{"compound": "ZrPdZn2", "space_group": "No. 63", "method": "r2SCAN", "rigidity modulus [GPa]": 24, "E-modulus [GPa]": 67}
{"compound": "zinc-blende boron nitride", "system": "+1% isotropic strain within the (111) plane", "method": "PBEsol", "mh* (harmonic average over directions) [mₑ]": 0.520, "Hill-averaged shear modulus GH [GPa]": 377.3, "E_VRH [GPa]": 839.0, "ΔE vs. the undeformed cell [meV/atom]": 3.750, "⟨σ∥⟩ (tension positive) [GPa]": 10.16, "experimental value": "BN (cubic, F-43m): Young's modulus = 909.05 GPa (298 K, isotropic aggregate average from single-crystal elastic constants); unstrained BN (cubic, F-43m): shear modulus = 409 GPa"}
{"compound": "rhombohedral germanium monotelluride", "system": "-2% isotropic strain within the (0001) plane", "method": "r2SCAN", "lowest q = 0 optical phonon frequency ν_opt (minus sign if imaginary) [cm^-1]": 123.6}
{"compound": "dimanganese antimonide (Mn2Sb)", "space_group": "No. 129", "system": "(100) surface, t_film = 7.7 Å", "method": "PBEsol", "remark": "not the ground state; doubtful: the cells may differ in a second way, such as a distortion that only some of them made, so their differences needn't come from the stated change", "mean nearest-neighbor separation [Å]": 2.585, "height difference between the highest and lowest nuclei in the film [Å]": 6.482, "shortest interatomic distance [Å]": 2.558}
{"compound": "cubic barium chloride", "space_group": "No. 225", "method": "r2SCAN", "electronic contribution to the dielectric constant": 2.77, "minimum optical phonon frequency at q = 0 [cm^-1]": 128, "maximum zone-center phonon frequency with LO-TO splitting [cm^-1]": 205, "average frequency of the IR-active modes [cm^-1]": 128}
{"compound": "Hf2NbCN2", "space_group": "No. 156", "method": "PBEsol", "remark": "without LO-TO splitting", "maximum zone-center phonon frequency (no LO-TO splitting) [cm^-1]": 644}
{"compound": "WMoN", "space_group": "R3m", "system": "on the lattice of TaMoN", "method": "PBEsol", "lowest q = 0 optical phonon frequency ν_opt (minus sign if imaginary) [cm^-1]": 103.1, "e-ph resistivity at 300 K (I ∥ ab) [μΩ-cm]": 36.62, "phonon-induced electrical resistivity in the c direction at 300 K [μΩ-cm]": 56.33, "λep": 0.777, "electron mean free path (EMFP) at 300 K [nm]": 2.846}
{"compound": "ThIrSi", "space_group": "P-6m2", "method": "r2SCAN", "formation energy [eV atom⁻¹]": -1.0}